r2SCAN+rVV10 predicts that cesium uranium titanium selenide (CsUTiSe5) in Pmma has an electronic density of states N(E_F) with SO coupling of 0.42 per eV per atom. GW (G0W0 from r2SCAN) gives NaLi2PO4 in Pnma a computed E_g of 9.2 eV. r2SCAN meta-GGA gives neodymium cobalt hydride (NdCoH6) in R-3m an EFG tensor eigenvalue V_zz for Co of -1.58 ×10²¹ V/m², a cobalt electric field gradient (EFG) asymmetry parameter of 0.00, a magnitude of the Co quadrupole coupling constant of 16.0 MHz, a maximum cobalt nuclear quadrupole resonance (NQR) frequency of 3.43 MHz, an EFG tensor eigenvalue V_zz for H of 1.08 ×10²¹ V/m² and a hydrogen electric field gradient (EFG) asymmetry parameter of 0.36. r2SCAN meta-GGA gives Y2Ni2Al3 intermetallic in C2/m an average volume per atom of 18 Å³ per atom.